Calculated properties

We ran r2SCAN+rVV10 on monoclinic WMo2Te6 [#12] (+2.4% biaxial strain in the (001) plane) (remark: doubtful: the average over energy may be far from the value at the Fermi level itself, and can even change the other way) and found that its DOS within ~0.2 eV of EF is 0.568 states/eV per atom.

When cubic YTiF6 [#225] is calculated with r2SCAN-L, the DOS within ~0.2 eV of EF is 0.936 states/eV per atom, the spin polarisation near the Fermi level is 100 % and the largest on-site spin moment is 0.895 μB.

We ran DFT-r2SCAN on NiW3B4 [Cm] (+3.6% shear strain between [100] and [010]) and found that its DOS within ~0.2 eV of EF is 0.339 states/eV per atom, its strain energy is 7.750 meV atom⁻¹ and its shear stress component is 6.904 GPa.

We ran DFT-HSE06 on tetragonal Fe4Ir [#87] and found that its DOS within ~0.2 eV of EF is 0.349 states/eV per atom, its spin polarisation near the Fermi level is -36.05 % and its largest on-site spin moment is 3.211 μB.

We ran DFT-r2SCAN on orthorhombic Cu3TiS2Te2 [#35] and found that its DOS within ~0.2 eV of EF is 0.554 states/eV per atom.

When trigonal NiCu2 [#164] is calculated with DFT-PBEsol, the DOS within ~0.2 eV of EF is 0.598 states/eV per atom, the avg. Fermi velocity vF is 4.712 10⁵ m/s, the ħω_p (directional average) is 6.018 eV, the free-carrier plasma energy in the ab plane is 6.171 eV, the intraband plasma frequency ωp (E ∥ c) is 5.700 eV and the (ρλ)_avg over directions is 7.123 10⁻¹⁶ Ω m².

When rhombohedral Nb2Cr3Mo [#166] (-1% biaxial strain in the (0001) plane) is calculated with DFT-PBEsol, the DOS within ~0.2 eV of EF is 1.179 states/eV per atom, the strain energy is 2.294 meV atom⁻¹ and the average in-plane stress (tensile positive) is -2.868 GPa.

When tetragonal CuSiP2 [#122] (-2.4% uniaxial strain along [100]) is calculated with SG4, the DOS within ~0.2 eV of EF is 0.501 states/eV per atom, the strain energy is -0.929 meV atom⁻¹ and the axial stress under uniaxial loading (tensile positive) is 0.394 GPa.

We ran DFT-r2SCAN on tetragonal Ti4RuCu [#123] and found that its DOS within ~0.2 eV of EF is 0.741 states/eV per atom, its ħω_p (directional average) is 3.836 eV, its free-carrier plasma energy in the ab plane is 4.353 eV, its intraband plasma frequency ωp (E ∥ c) is 2.500 eV, its (ρλ)_avg over directions is 13.16 10⁻¹⁶ Ω m² and its in-plane ρλ product is 10.21 10⁻¹⁶ Ω m².

When orthorhombic FeCoB2 [#44] is calculated with OFR2, the DOS within ~0.2 eV of EF is 0.489 states/eV per atom and the avg. Fermi velocity vF is 2.646 10⁵ m/s.

When cubic TiFeIrZn [#216] is calculated with MS-B86bl, the DOS within ~0.2 eV of EF is 0.841 states/eV per atom, the avg. Fermi velocity vF is 2.075 10⁵ m/s, the spin polarisation near the Fermi level is -79.26 % and the largest on-site spin moment is 1.461 μB.

When trigonal NbSnS2Se2 [#164] is calculated with DFT-r2SCAN, the DOS within ~0.2 eV of EF is 0.358 states/eV per atom.